First-principles data

Compound	Symmetry	Theory	Remark	Result	experimental value
nickel metasilicate (NiSiO3)	C2/c	r2SCAN+U	-	density 4.17 g/cm³; energy above competing phases 22 meV/atom	-
ZrTiC	C2/m	DFT (r2SCAN)	-	density 5.49 g/cm³; energy above competing phases 49 meV/atom; cohesive energy 6.70 eV/atom; states at Fermi level 0.64 per eV per atom	-
glassy Ge0.38Se0.36Sb0.26	-	r2SCAN+rVV10	a learned potential made the glass	density 5.184 g/cm³; Young's modulus 32.748 GPa; mean coordination 3.090; mean bond length 2.581 Å; formation energy -0.035 eV/atom	-
glassy silicon aluminum oxynitride (Al/(Si+Al) = 0.07, N/(N+O) = 0.62)	-	r2SCAN+rVV10	a learned potential made the glass	density 2.904 g/cm³; Young's modulus 193.912 GPa; mean coordination of the cations 4.033; mean bond length 1.719 Å; formation energy -1.704 eV/atom	-
InGa2BP4	P-42m	DFT (r2SCAN)	-	density 4.241 g/cm³; mean distance to the nearest neighbour 2.193 Å; lattice constant a 5.379 Å; lattice constant c 5.264 Å; mean distance from the B site to its 4 nearest neighbours 2.065 Å	-
Ba3Tm2Lu2O9	R3	DFT (r2SCAN)	-	density 7.97 g/cm³; energy above competing phases 1 meV/atom	-
β-sodium disulfide	P63/mmc	DFT (PBEsol)	-	density 2.119 g/cm³; mean distance to the nearest neighbour 2.512 Å; lattice constant a 4.456 Å; lattice constant c 10.04 Å; mean distance from S to its nearest neighbour 2.158 Å	density 2.05 g/cm³ (β, Li2O2 type), a = 4.494, c = 10.228 Å (β, Li2O2 type, X-ray diffraction)
Mn3TiO8	Pm	r2SCAN+U	-	density 4.55 g/cm³; energy above competing phases 29 meV/atom	-
melt-quenched amorphous Ga-Fe (25 at.% Fe, balance Ga)	-	DFT (r2SCAN)	a learned potential made the glass	density 6.94 g/cm³	-
Th2Al3Si	Pmm2	DFT (r2SCAN)	-	density 7.03 g/cm³; energy above competing phases 6 meV/atom; cohesive energy 5.10 eV/atom; states at Fermi level 0.68 per eV per atom	-
SeO2	Cmce	r2SCAN+rVV10	-	density 3.52 g/cm³; energy above competing phases 55 meV/atom; cohesive energy 3.50 eV/atom	SeO2 (downeyite, P42/mbc): density 4.161 g/cm³ (X-ray)
glassy Te0.54S0.32As0.14	-	r2SCAN+rVV10	a learned potential made the glass	density 4.75 g/cm³	-